Simulation summary

formula; symmetry; functional; remark; result
Li2MgTi2N4; R3m, #160; DFT (r2SCAN); -; magnetic moment per formula unit 0.00 μB
Rh2Pd13; P-1, #2; DFT-PBEsol; -; net magnetic moment 0.76 μB per formula unit
Sc8O7; Fm-3m, #225; DFT (r2SCAN); -; total magnetic moment 0.00 μB/formula unit
CoTiO3; R-3; vdW-DF-cx; in its own antiferromagnetic order; net moment per formula unit 0.00 μB
NaNpCO5; Pmn21; BEEF-vdW; -; net magnetic moment 2.0 μB per formula unit
Mn2RhAuSb2; P-4m2, #115; DFT (LDA); another spin order may be lower; total spin moment per formula unit 8.01 μB
CeCl2F6; Imm2, #44; r2SCAN+rVV10; -; net magnetic moment 0.00 μB per formula unit
RbIO2F2; Pca21; r2SCAN+rVV10; -; net magnetic moment 0.00 μB per formula unit
Li2CdUS4; P2/m, #10; DFT (r2SCAN); -; net magnetic moment 2.0 μB/formula unit
CoGaB; Pmma, #51; DFT (r2SCAN); -; magnetic moment 0.00 μB per formula unit
K2SnSe3; P-1, #2; HSE06+D3; -; total spin moment per formula unit 0.00 μB
Li4AgCl5; C2/m; r2SCAN+rVV10; -; magnetic moment 0.00 μB/formula unit
SrMoF5; C2/c, #15; r2SCAN+U; -; net magnetic moment 0.00 μB per formula unit
SrV4O7; C2/c, #15; PBE+U; another spin order may be lower; net magnetic moment 8.00 μB per formula unit
1:2 ordered perovskite Ba3ZnTa2O9; -; hybrid DFT (HSE06); -; magnetic moment per formula unit 0.00 μB
GeSi2Se6; C2/c; r2SCAN+rVV10; -; net moment 0.00 μB/formula unit
LiHg10MoSe4S8; P1, #1; r2SCAN+rVV10; -; M_tot per f.u. 0.00 μB
stannite Cu2HgSiTe4; I-42m; hybrid DFT (HSE06); -; net magnetic moment 0.00 μB per formula unit
HfVS2Se2; Cm; HSE06+D3(BJ); another spin order may be lower; total spin moment per formula unit 1.12 μB
MgZr2N; P63/mmc, #194; DFT (r2SCAN); -; net moment 0.00 μB/formula unit
ScOF; R-3m, #166; r2SCAN+rVV10; -; magnetic moment 0.00 μB/formula unit
Ag3ReF7; Cm, #8; AM05; another spin order may be lower; net magnetic moment 2.98 μB per formula unit
RbAuSe; Cmme, #67; r2SCAN+rVV10; -; net moment 0.00 μB/formula unit
Li2Si4O9; Pmc21, #26; r2SCAN+rVV10; -; total spin moment 0.00 μB/formula unit
IrCoAl2; P4/mmm, #123; DFT-PBEsol; -; net magnetic moment 0.16 μB per formula unit
Ba2CoNbO6; I4/mmm, #139; DFT (r2SCAN); the magnetic order is undecided; magnetic moment 4.0 μB/formula unit
Tl2MnFCl3; Immm, #71; DFT (r2SCAN); not the ground state; magnetic moment per formula unit 5.00 μB
Cu3Fe4AmO12; Im-3, #204; r2SCAN+U; -; total magnetic moment per formula unit 0.00 μB
YPt2Be2C; I4/mmm; DFT (r2SCAN); -; net magnetic moment 0.00 μB per formula unit
ZnBeTe2; Pna21, #33; DFT (r2SCAN); -; magnetic moment per formula unit 0.00 μB
KCa2Ni2Ru4Si2P4; I4/mmm; DFT (r2SCAN); -; total magnetic moment 0.00 μB/formula unit
Au2Ti; Cmcm; DFT (r2SCAN); other calculations of this phase find no net moment; magnetic moment per formula unit 0.98 μB